- MgCuP in Pnma, orthorhombic: r²SCAN with spin–orbit coupling (remark: The undoped crystal's own electrons and holes change the coefficient by 10 μV/K or more up to 10¹⁸ per cm³ at 300 K, up to 10¹⁹ at 600 K and up to 10²⁰ at 900 K, and the second set's often at heavier doping and lower temperature too. Those values, of which some even have their sign reversed, hang on the gap, and on giving electrons and holes the same relaxation time. r2SCAN usually makes a gap too narrow. HSE06 gives these bands a gap of 0.50 eV) intrinsic a-axis conductivity normalised by the relaxation time τ at room temperature 0.033 ×10¹⁸ per Ω m s, intrinsic a-axis conductivity normalised by the relaxation time τ at 600 K 0.66 ×10¹⁸ per Ω m s, intrinsic a-axis conductivity normalised by the relaxation time τ at 900 K 2.3 ×10¹⁸ per Ω m s, conductivity-to-relaxation-time ratio (undoped, b direction, 300 K) 0.079 ×10¹⁸ per Ω m s, conductivity-to-relaxation-time ratio (undoped, b direction, 600 K) 1.4 ×10¹⁸ per Ω m s, conductivity-to-relaxation-time ratio (undoped, b direction, 900 K) 4.4 ×10¹⁸ per Ω m s
- CrGa4 in Im-3m: SevenNet-0 (machine-learned potential) mean atomic volume 18.2 Å^3/atom
- CaS2 in I4/mcm, tetragonal: r2SCAN meta-GGA absolute value of eQV_zz/h at the sulfur nucleus 43.8 MHz, highest S NQR frequency 21.9 MHz
- PbGe2I6 in R-3m: r²SCAN+rVV10 shifted to the HSE06 gap n(0) 2.68, high-frequency dielectric constant 7.19, 589 nm refractive index 2.96, long-wavelength Δn 0.085, Δn at 589 nm 0.142, direct-transition absorption onset at α = 1 × 10⁴ cm⁻¹ 2.83 eV
- AuSn2 in R-3m, rhombohedral: PET-OMat-S (machine-learned potential) (remark: doubtful: this method may have relaxed the cell to another structure than the given one) lowest ω_opt(Γ) (< 0 if imaginary) 90.52 cm⁻¹
- VSiGe in P3212, trigonal: r²SCAN-L average DOS within approximately ±0.4 eV of the Fermi level 0.487 states/eV per atom, formation energy referenced to the P6222 phases of VGe2 and VSi2 37.94 meV atom⁻¹
- cubic TaN (100) on top of tetragonal Ba2CaWO6 (110): r²SCAN+rVV10 (remark: this method failed a lab check: work of separation) interfacial work of separation 1.79 J/m^2
- Zr4ON3 in Cmmm, orthorhombic: r2SCAN meta-GGA CIE 1976 lightness 92, CIELAB a* -1, CIELAB b* 6, CIELAB chroma C* 6
- Cu2GeTeSe2 in Imm2: r2SCAN meta-GGA compression modulus 63 GPa
- TlF in Pbcm, orthorhombic: r²SCAN+rVV10 m_h* along b 1.5 m0, m_h* (∥ a) 2.6 m0, effective mass of holes in the c direction 3.5 m0
- inverse Heusler Fe2CoGa: HSE06+D3 spin moment at the Fe site 3.02 Bohr magnetons, spin moment at the Co site 1.79 Bohr magnetons
- ScMnPt6 in P4/mmm, tetragonal: r2SCAN meta-GGA ε_2 at 3 eV excluding the intraband (Drude) term 24, ε_2 at 5 eV excluding the intraband (Drude) term 7.5
- Cr4Mn in C2/m, monoclinic: r2SCAN meta-GGA (remark: metallic, and in good metals electrons carry most of the heat) ratio of bulk to shear moduli (K/G) 1.89, P-wave velocity V_P 4.86 km/s, transverse wave speed c_T 2.70 km/s, Debye sound velocity v_D 3.01 km/s, Debye temperature T_D 377 K, κ_L,min 1.0 W/(m·K)
- ScInSe2 in R-3m, rhombohedral, temperature: 600, bands: hse06, doping: 19: Boltzmann transport with scattering in proportion to the density of states (r²SCAN's bands fitted to HSE06's, with spin-orbit coupling) Seebeck coefficient at 600 K and an electron concentration of 10¹⁹ cm⁻³ (scattering rate proportional to the DOS) -244 uV/K, Seebeck coefficient at 600 K and a hole concentration of 10¹⁹ cm⁻³ (scattering rate proportional to the DOS) 164 uV/K
- HgAsP in R3m: r2SCAN meta-GGA n_o 3.790, n (E ∥ c) 3.225
- Ca2MnAlO5 in Ima2: r2SCAN meta-GGA calculated electronic band gap 0.00 eV
- C14H12CdN8S2 in P-1, triclinic: r²SCAN+rVV10 average on-site harmonic force constant for cadmium 102 N/m, average on-site harmonic force constant for carbon 799 N/m, average on-site harmonic force constant for nitrogen 609 N/m, average on-site harmonic force constant for hydrogen 226 N/m, average on-site harmonic force constant for sulfur 219 N/m
- Mg30SnSe32 in Pm-3m, cubic: r²SCAN+rVV10 mean atomic volume 20.8 Å^3/atom
- BaNiSn3 in I4mm, tetragonal, +2% biaxial strain in the (001) plane: r2SCAN meta-GGA lowest ω_opt(Γ) (< 0 if imaginary) 76.01 cm⁻¹
- Sc3PtZn3Si2 in P-62m, hexagonal: r2SCAN meta-GGA compression modulus 113 GPa
- Mn3Co4Ge in I4/mmm: r2SCAN meta-GGA compression modulus 206 GPa
- Al4Se4BrClI2 in P1, triclinic: rVV10 lowest ω_opt(Γ) (< 0 if imaginary) 37.68 cm⁻¹
- Sr2Ag7Al12 in P-6, hexagonal: r2SCAN meta-GGA intensity reflection coefficient at 450 nm 68 %, intensity reflection coefficient at 550 nm 67 %, intensity reflection coefficient at 633 nm 64 %, intensity reflection coefficient at 650 nm 64 %
- Hg3Te2S in Cmc21: r²SCAN+rVV10 EFG tensor eigenvalue V_zz for Te -1.61 ×10²¹ V/m², η of the EFG at Te 0.59, EFG tensor eigenvalue V_zz for S 1.65 ×10²¹ V/m², η of the EFG at S 0.73, absolute value of eQV_zz/h at the sulfur nucleus 2.77 MHz, highest S NQR frequency 1.50 MHz